Simulation summary

| Compound | Symmetry | System | Theory | Remark | Result |
|---|---|---|---|---|---|
| In3As2Sb | P-3m1, no. 164 | - | HSE | - | mean density of states in a window of roughly ±0.2 eV centred on EF 0.353 states/eV per atom |
| Mn2Fe3Al4 | P-3m1, no. 164 | at 12 gigapascals | GGA-PBEsol | - | mean density of states in a window of roughly ±0.2 eV centred on EF 0.839 states/eV per atom; DOS spin polarization near EF -24.18 %; maximum local spin moment 1.528 Bohr magnetons |
| TiNi5 | Cmmm | - | r2SCAN+SOC | - | mean density of states in a window of roughly ±0.2 eV centred on EF 1.006 states/eV per atom |
| Ir3Pd | R-3m, no. 166 | - | r²SCAN | - | mean density of states in a window of roughly ±0.2 eV centred on EF 1.038 states/eV per atom; average band velocity magnitude at EF 5.048 10⁵ m/s |
| VPt | P4/mmm | - | GGA-PBEsol | - | mean density of states in a window of roughly ±0.2 eV centred on EF 0.673 states/eV per atom; average band velocity magnitude at EF 4.694 10⁵ m/s; polycrystalline shear modulus in the Voigt-Reuss-Hill approximation 159.1 GPa; isotropic Young's modulus in the Voigt–Reuss–Hill (VRH) scheme 399.4 GPa; second-order elastic constant C11 587.7 GPa; second-order elastic constant C12 73.79 GPa |
| Ga3NPSb | P3m1, no. 156 | at 6 gigapascals | HSEsol | doubtful | mean density of states in a window of roughly ±0.2 eV centred on EF 0.080 states/eV per atom |
| TaPtS2Se2 | P2/m, no. 10 | - | r2SCAN+rVV10 | - | mean density of states in a window of roughly ±0.2 eV centred on EF 0.508 states/eV per atom |
| Cu2Au2In3Sn | Pmm2 | - | r²SCAN | - | mean density of states in a window of roughly ±0.2 eV centred on EF 0.307 states/eV per atom |
| Mo4Ru5Al | P4/mmm | +0.75% shear strain between [100] and [001] | OFR2 | - | mean density of states in a window of roughly ±0.2 eV centred on EF 0.969 states/eV per atom |
| NiPtGe | F-43m, no. 216 | - | r²SCAN | - | mean density of states in a window of roughly ±0.2 eV centred on EF 0.553 states/eV per atom; average band velocity magnitude at EF 5.240 10⁵ m/s |
| TaZrC2 | Pmmn | - | AM05 | - | mean density of states in a window of roughly ±0.2 eV centred on EF 0.279 states/eV per atom |
| FePt3 | P63/mmc, no. 194 | (10-10) face, 9.5 Å thin film | TASK | - | mean density of states in a window of roughly ±0.2 eV centred on EF 0.728 states/eV per atom; DOS spin polarization near EF -44.86 %; maximum local spin moment 3.652 Bohr magnetons |
| Ti3MoSi2 | P-3m1 | on the lattice of Ti3MoAl2 | GGA-PBEsol | - | mean density of states in a window of roughly ±0.2 eV centred on EF 0.812 states/eV per atom; Drude ħω_p (rms average over x, y and z) 3.237 eV; ħω_p,ab 2.893 eV; ħω_p,c 3.833 eV; ⟨ρλ⟩ (orientational average) 13.85 10⁻¹⁶ Ω m²; (ρλ)_ab 16.39 10⁻¹⁶ Ω m² |
| V2CSn MAX phase | P63/mmc | - | HSE | - | mean density of states in a window of roughly ±0.2 eV centred on EF 0.382 states/eV per atom |
| Y8Al | I4/mmm, no. 139 | (110) face, 22.1 Å thin film | r²SCAN | - | mean density of states in a window of roughly ±0.2 eV centred on EF 1.750 states/eV per atom |
| PtPd2Te3Se3 | R3, no. 146 | - | LDA | - | mean density of states in a window of roughly ±0.2 eV centred on EF 0.435 states/eV per atom |
| Al5N2P2Sb | R3m, no. 160 | at the lattice parameters of Ga5N2P2Sb | AM05 | doubtful | mean density of states in a window of roughly ±0.2 eV centred on EF 0.186 states/eV per atom |
| HfFeCu4 | F-43m | - | r²SCAN | - | mean density of states in a window of roughly ±0.2 eV centred on EF 1.321 states/eV per atom; DOS spin polarization near EF -62.21 %; maximum local spin moment 2.798 Bohr magnetons |
| Ag2Te2Se | C2/m | -4.5% biaxial strain in the (001) plane, other dimensions held | LAK | - | mean density of states in a window of roughly ±0.2 eV centred on EF 0.429 states/eV per atom |
| WTa2Se6 | P-6m2, no. 187 | - | TM | - | mean density of states in a window of roughly ±0.2 eV centred on EF 0.556 states/eV per atom |
| InGa3N3Sb | Pm | - | r²SCAN | doubtful | mean density of states in a window of roughly ±0.2 eV centred on EF 0.151 states/eV per atom |
| Co3Ni3Cu | Cm, no. 8 | - | HSE | - | mean density of states in a window of roughly ±0.2 eV centred on EF 0.211 states/eV per atom; DOS spin polarization near EF -0.10 %; maximum local spin moment 2.153 Bohr magnetons |
| Hg4CdS3Se2 | I4mm, no. 107 | - | vdW-DF-cx | - | mean density of states in a window of roughly ±0.2 eV centred on EF 0.381 states/eV per atom |
| Zr2ZnGa5 | Cmmm, no. 65 | - | HSE | - | mean density of states in a window of roughly ±0.2 eV centred on EF 0.348 states/eV per atom |
| WZrSi2 | P21/m, no. 11 | at the lattice parameters of WTiSi2 | HSE | - | mean density of states in a window of roughly ±0.2 eV centred on EF 0.201 states/eV per atom |
| SrCaAuAg | F-43m, no. 216 | - | r2SCAN+SOC | - | mean density of states in a window of roughly ±0.2 eV centred on EF 0.663 states/eV per atom; average band velocity magnitude at EF 5.730 10⁵ m/s |
| Ca2Pd3 | Cmce, no. 64 | - | r²SCAN | - | mean density of states in a window of roughly ±0.2 eV centred on EF 0.269 states/eV per atom |
| IrCu6 | R-3m, no. 166 | ε_[0001] = -0.5%, uniaxial | GGA-PBEsol | - | mean density of states in a window of roughly ±0.2 eV centred on EF 0.413 states/eV per atom; strain-induced change in total energy 0.342 meV/atom; uniaxial tensile stress (negative in compression) -1.514 GPa |
| PtCu2Al | F-43m | - | vdW-DF3-opt1 | - | mean density of states in a window of roughly ±0.2 eV centred on EF 0.315 states/eV per atom; average band velocity magnitude at EF 10.24 10⁵ m/s; second-order elastic constant C11 172.6 GPa; second-order elastic constant C12 185.3 GPa; second-order elastic constant C44 90.34 GPa |
| Y3Bi2S | P-3m1 | (10-10) surface, 14.6 Å film | HSEsol | doubtful | mean density of states in a window of roughly ±0.2 eV centred on EF 0.330 states/eV per atom |
| TaCoAl5 | P4/mmm, no. 123 | - | HISS | - | mean density of states in a window of roughly ±0.2 eV centred on EF 0.343 states/eV per atom; polycrystalline shear modulus in the Voigt-Reuss-Hill approximation 88.93 GPa; isotropic Young's modulus in the Voigt–Reuss–Hill (VRH) scheme 221.8 GPa; second-order elastic constant C11 277.9 GPa; second-order elastic constant C12 61.60 GPa; second-order elastic constant C13 86.25 GPa |
| CaNiZn | Imma, no. 74 | - | GGA-PBEsol | - | mean density of states in a window of roughly ±0.2 eV centred on EF 0.631 states/eV per atom; polycrystalline shear modulus in the Voigt-Reuss-Hill approximation 31.04 GPa; isotropic Young's modulus in the Voigt–Reuss–Hill (VRH) scheme 82.12 GPa; Drude ħω_p (rms average over x, y and z) 4.546 eV; ⟨ρλ⟩ (orientational average) 11.43 10⁻¹⁶ Ω m²; νH 0.323 |